Calculations on IrPtRhV (space group Pmmm) with r²SCAN (remark: metallic, and in good metals electrons carry most of the heat) yield a Pugh ratio (K/G) of 1.64, a longitudinal speed of sound of 5.71 km/s, a transverse elastic wave velocity vt of 3.31 km/s, a vm of 3.67 km/s, a T_Debye of 454 K and a minimum phonon thermal conductivity of 1.2 W/(m K). Calculations on Rh5IrB4 (space group C2/m) with r²SCAN yield a ⟨q_Bader⟩(Rh) of -0.12 e, a ⟨q_Bader⟩(Ir) of -0.17 e and a ⟨q_Bader⟩(B) of 0.20 e. Calculations on neutral C_Si (site 3 of 4) in C6MoSi4Zr (space group Pmm2) (pure-element reservoirs, 48-atom supercell) with r²SCAN+SOC (remark: doubtful: it includes the strain energy of another functional's geometry) yield a ΔEf of 4.48 eV. Calculations on AuMoZr2 (space group P4/mmm) ([100], [001] shear strain component = +0.75%) with PET-MAD-S 1.6 (machine-learned potential) yield a min. optical phonon freq. at Γ (imag. as negative) of 93.94 cm⁻¹. With r²SCAN, we obtain for Co3Fe2Mn (space group P4/mmm) a cell volume per atom of 11.5 Å³/atom. Calculations on AuCTi3 (space group Pm-3m) with r²SCAN yield a ħω_ph at 50% of cumulative ρ(77 K) of 16 meV. Calculations on C21H14ClFO2 (space group P-1) with r²SCAN+rVV10 yield a C 2p electron count per atom (filled states) of 2.8, a mean energy of the filled carbon 2p states measured from the valence band edge of -4.71 eV, a H 1s electron count per atom (filled states) of 0.7, a mean energy of the filled hydrogen 1s states measured from the valence band edge of -5.68 eV, an O 2p electron count per atom (filled states) of 4.5 and a mean energy of the filled oxygen 2p states measured from the valence band edge of -3.80 eV. Calculations on AgK3Se2 (space group R-3c) with r²SCAN+rVV10 yield an energy above the ground-state hull of 7 meV/atom, an atomization energy per atom of 2.93 eV atom⁻¹ and a density of 3.09 g/cc. Calculations on Ni3Zn (space group P4/mmm) with GGA-PBEsol (remark: without LO-TO splitting) yield a highest Γ-point phonon frequency of 287 cm⁻¹. Calculations on AgF6Zn2 (space group C2/m) with r²SCAN (remark: elastically unstable) yield a density of 5.18 g/cc. Calculations on In3PAs2 (space group Imm2) with r²SCAN (remark: without LO-TO splitting) yield a highest Γ-point phonon frequency of 310 cm⁻¹. With r²SCAN, we obtain for MnPdAs (space group Pnma) a magnitude of e²qQ/h at the As site of 22.3 MHz and a highest zero-field quadrupole resonance frequency of the As nuclei of 11.4 MHz. Calculations on SrPb2US6 (space group R3) with r²SCAN shifted to the HSE06 gap with spin–orbit coupling yield a calculated absorption threshold measured from the band-gap energy of 0.12 eV, an E_onset (direct absorption, α = 10/μm) of 2.48 eV, an optical absorption coefficient for vertical transitions at a wavelength of 589 nm of 5.5 per μm and an ideal PCE at 0.5 μm absorber thickness (direct transitions only) of 22.8 %. With r²SCAN, we obtain for FeHfSi (space group Pnma) (remark: metallic, and in good metals electrons carry most of the heat) a Pugh ratio (K/G) of 1.59, a longitudinal speed of sound of 5.59 km/s, a transverse elastic wave velocity vt of 3.27 km/s, a vm of 3.63 km/s, a T_Debye of 439 K and a minimum phonon thermal conductivity of 1.1 W/(m K). With GGA-PBEsol, we obtain for Rb2Pt3S4 (space group Fmmm) (-2% biaxial strain in the (001) plane) a static dielectric constant κ of 10.0. Calculations on CuNiZr (space group I4mm) with AM05+SOC yield a mean density of states in a window of roughly ±0.2 eV centred on EF of 0.472 states/eV per atom.